{"formula": "LiNd₄Ge₄", "sg": "Pnma", "xc": "r2SCAN meta-GGA", "density of states at the Fermi energy [per eV per atom]": 0.41}
{"formula": "YMg3Cu3", "sg": "P63/m", "xc": "r2SCAN meta-GGA", "density of states at the Fermi energy [per eV per atom]": 0.44}
{"formula": "ZrSi₂", "sg": "P6₂22", "xc": "r2SCAN meta-GGA", "density of states at the Fermi energy [per eV per atom]": 0.40}
{"formula": "TiPtZnAl", "sg": "F4̄3m", "xc": "r2SCAN meta-GGA", "density of states at the Fermi energy [per eV per atom]": 0.48}
{"formula": "La4GeBiSe2", "sg": "P2/m", "xc": "r²SCAN+rVV10", "density of states at the Fermi energy [per eV per atom]": 0.30}
{"formula": "LuZrGe₄", "sg": "Amm2", "xc": "r2SCAN meta-GGA", "density of states at the Fermi energy [per eV per atom]": 0.27}
{"formula": "MgTi₄Ru₅", "sg": "P4/mmm", "xc": "r2SCAN meta-GGA", "density of states at the Fermi energy [per eV per atom]": 0.43}
{"formula": "CaAu7", "sg": "Fm-3m", "xc": "r2SCAN meta-GGA", "density of states at the Fermi energy [per eV per atom]": 0.38}
{"formula": "ScMg2Au4Al", "sg": "R-3m", "xc": "r2SCAN meta-GGA", "density of states at the Fermi energy [per eV per atom]": 0.39}
{"formula": "VNi14Sn", "sg": "P4/mmm", "xc": "r2SCAN meta-GGA", "density of states at the Fermi energy [per eV per atom]": 1.14}
{"formula": "Sc3AsOS", "sg": "P21/m", "xc": "r2SCAN meta-GGA", "density of states at the Fermi energy [per eV per atom]": 0.42}
{"formula": "Pd₁₃B₂", "sg": "P1̄", "xc": "r2SCAN meta-GGA", "density of states at the Fermi energy [per eV per atom]": 0.72}
{"formula": "Sr₂Pt₂Al", "sg": "Fdd2", "xc": "r2SCAN meta-GGA", "density of states at the Fermi energy [per eV per atom]": 0.46}
{"formula": "Ba₂Zn₂Ge", "sg": "C2/m", "xc": "r2SCAN meta-GGA", "density of states at the Fermi energy [per eV per atom]": 0.50}
{"formula": "In5Ga4", "sg": "C2/m", "xc": "r2SCAN meta-GGA", "density of states at the Fermi energy [per eV per atom]": 0.39}
{"formula": "ScNiRuP₂", "sg": "I4̄m2", "xc": "r2SCAN meta-GGA", "density of states at the Fermi energy [per eV per atom]": 0.59}
{"formula": "Y4Cu3In", "sg": "R-3m", "xc": "r2SCAN meta-GGA", "density of states at the Fermi energy [per eV per atom]": 0.66}
{"formula": "Sc₃Ni₇B₂", "sg": "P6₃/mmc", "xc": "r2SCAN meta-GGA", "density of states at the Fermi energy [per eV per atom]": 0.48}
{"formula": "CdSnBi₂", "sg": "I4̄2d", "xc": "r²SCAN+rVV10", "density of states at the Fermi energy [per eV per atom]": 0.041}
{"formula": "ScPd₇Au₄", "sg": "P1̄", "xc": "r2SCAN meta-GGA", "density of states at the Fermi energy [per eV per atom]": 0.33}
{"formula": "NaPbBi", "sg": "Cmc2₁", "xc": "r²SCAN+rVV10", "density of states at the Fermi energy [per eV per atom]": 0.20}
{"formula": "YScAu4Al2", "sg": "R-3m", "xc": "r2SCAN meta-GGA", "density of states at the Fermi energy [per eV per atom]": 0.37}
{"formula": "Nd₇AsBr₁₂", "sg": "R3̄", "xc": "r²SCAN+rVV10", "density of states at the Fermi energy [per eV per atom]": 0.17}
{"formula": "ErPdGa", "sg": "Pnma", "xc": "r2SCAN meta-GGA", "density of states at the Fermi energy [per eV per atom]": 0.52}